Calculated properties

According to r2SCAN+rVV10, ZnGa2GeAs4 [I-42m] has a volume of the unit cell of 358.1 Å³ and a number of formula units Z of 2. At the r2SCAN level, the Sr-Ca-Ag compound SrCaAg [P-1] shows a conventional cell volume of 213.4 Å³ and a number of formula units Z of 2. At the r2SCAN level, NaSbO3 [Cmcm] shows a volume of the unit cell of 456.1 Å³ and a number of formula units Z of 8. According to r2SCAN+rVV10, Cu3I2Cl [P-3m1] has a unit cell volume of 284.9 Å³ and a number of formula units Z of 2. According to r2SCAN, Y3Ni8Ge8 [I4/mmm] has a volume of the conventional unit cell (38 atoms) of 577.2 Å³. According to r2SCAN, Mn8Ge (manganese germanide) [Fmmm] has a volume of the unit cell of 531.7 Å³ and a number of formula units Z of 4. According to PBEsol, Sc4Co3Ge (scandium cobalt germanide) [P4/mmm] has a cell volume of 124.1 Å³ and a number of formula units Z of 1. At the r2SCAN level, Ag2SrGeS4 [I222] shows a volume of the conventional unit cell of 362.4 Å³ and a number of atoms in the cell of 16. According to PBEsol, InGa5N6 [Cm] has a cell volume of 288.1 Å³, a number of atoms in the cell of 24 and a volume per atom of 12.00 Å³. At the HSE06 level, Cs2InCrI6 [Fm-3m] (remark: not the ground state) shows a unit cell volume (Z = 4) of 1767 Å³. At the SG4 level, the Hf-Co-Bi compound Hf3CoBi [P21/m] shows a volume of the unit cell of 202.0 Å³ and a number of atoms in the cell of 10. At the PBE level, SnCdH3F3 [Pmmm] shows a cell volume V (8 atoms) of 141.7 Å³ and a volume per atom of 17.71 Å³. At the r2SCAN level, ScNiB2 (scandium nickel boride) [Pnma] shows a unit cell volume (16 atoms) of 164.8 Å³. According to rVV10, In4SeS2 [R-3m] has a volume of the unit cell (hexagonal axes) of 548.0 Å³ and a number of formula units Z of 3. According to PBE, cubic InN has a unit cell volume (Z = 4) of 128.9 Å³ and a volume per atom of 16.11 Å³. At the r2SCAN level, YCdScO4 (yttrium cadmium scandium oxide) [Pnma] shows a cell volume (Z = 4) of 350.6 Å³ and a volume per atom of 12.52 Å³.